Calculated properties

- NbWSSe₃ (space group P3m1, no. 156), +1.6% (0001) biaxial strain: HSEsol D(E) averaged from about 0.2 eV below to about 0.2 eV above E_F 0.414 states/eV per atom
- ReAu3Cu (space group C2/c), -2% biaxial strain in the (100) plane: HSE12s D(E) averaged from about 0.2 eV below to about 0.2 eV above E_F 0.268 states/eV per atom, spin polarization ratio near the Fermi energy 20.60 %, maximum local spin moment 2.331 Bohr magnetons
- Hf₂MoIn (space group P4/mmm, no. 123): DFT (LDA) D(E) averaged from about 0.2 eV below to about 0.2 eV above E_F 0.561 states/eV per atom, ⟨v_F⟩ 4.305 10⁵ m/s
- VMo₂SiN₂ (space group P4mm, no. 99): LAK D(E) averaged from about 0.2 eV below to about 0.2 eV above E_F 0.534 states/eV per atom
- Pd₂Pb (space group P6₃/mmc, no. 194), -1% (0001) biaxial strain: DFT-PBEsol (remark: doubtful: the average over energy may be far from the value at the Fermi level itself, and can even change the other way) D(E) averaged from about 0.2 eV below to about 0.2 eV above E_F 0.484 states/eV per atom
- Pb2HgSnS4 (space group Pmm2): WC D(E) averaged from about 0.2 eV below to about 0.2 eV above E_F 0.131 states/eV per atom
- AgSn₂Sb (space group R3̄m, no. 166), -1.5% (0001) biaxial strain, out-of-plane dimension fixed: vdW-DF3-opt2 D(E) averaged from about 0.2 eV below to about 0.2 eV above E_F 0.417 states/eV per atom, ⟨v_F⟩ 9.646 10⁵ m/s
- Ti₂CuAl₃ (space group Pm, no. 6): r2SCAN+D3(BJ)-ATM D(E) averaged from about 0.2 eV below to about 0.2 eV above E_F 0.499 states/eV per atom